First-principles data

## Mn2 Se4 Sn1 (Cmmm)
HSE06 results
magnetic moment per formula unit: 0.00 μB

## Ag3 S2 Sb1 Se2 (C2)
r2SCAN+rVV10 results
magnetic moment per formula unit: 0.00 μB

## Al4 Ti3 Zr9 (P-6m2)
r²SCAN results
magnetic moment per formula unit: 0.00 μB

## BaSr2FeSn2O9 (P-3m1)
PBEsol results
remark: another spin order may be lower
magnetic moment per formula unit: 3.98 μB

## La2Bi (I4/mmm)
r2SCAN+rVV10 results
magnetic moment per formula unit: 0.94 μB

## CaHfIr2 (Fm-3m)
r²SCAN results
magnetic moment per formula unit: 0.00 μB

## Mo1 N2 Sc1 (C2/m)
r²SCAN results
magnetic moment per formula unit: 0.00 μB

## La4Co2O9 (P2)
r2SCAN+U results
magnetic moment per formula unit: 0.00 μB

## Ca1 Pt2 Sr3 (C2/m)
r²SCAN results
magnetic moment per formula unit: 0.00 μB

## As3 Ba2 Mn1 Pd4 (P-4m2)
r²SCAN results
magnetic moment per formula unit: 0.00 μB

## Os5 W3 (P63/mmc)
PBE results
magnetic moment per formula unit: 0.00 μB

## Al1 Co1 Fe6 (R-3m)
r²SCAN results
magnetic moment per formula unit: 17.06 μB

## LiPd4SiI3 (P4/mmm)
r2SCAN+rVV10 results
magnetic moment per formula unit: 0.00 μB

## N3 Os1 Sr3 (Cmcm)
r²SCAN results
magnetic moment per formula unit: 0.00 μB

## Bi1 In2 Mg1 O6 (R3)
r²SCAN results
magnetic moment per formula unit: 0.00 μB

## F7 Hf1 In1 (Amm2)
r²SCAN results
magnetic moment per formula unit: 0.00 μB

## La2FeZnO6 (R-3)
PBEsol results
remark: other calculations of this phase find no net moment
magnetic moment per formula unit: 2.0 μB

## Be3 Mo2 N4 (P-6m2)
r²SCAN results
magnetic moment per formula unit: 0.00 μB

## HfSnS3 (Pnma)
HSE06+D3 results
magnetic moment per formula unit: 0.00 μB

## Fe1 Mn2 O8 Re1 (P2)
r2SCAN+U results
magnetic moment per formula unit: 3.0 μB

## O4 Pu1 Th1 (R-3m)
r2SCAN+U results
magnetic moment per formula unit: 4.00 μB

## BaTiGeO5 (C2/c)
r²SCAN results
magnetic moment per formula unit: 0.00 μB

## magnesium chlorite (C2/c)
r2SCAN+rVV10 results
magnetic moment per formula unit: 0.00 μB

## C18H20B2F6MnN12Sb (P-1)
r2SCAN+rVV10 results
magnetic moment per formula unit: 2.00 μB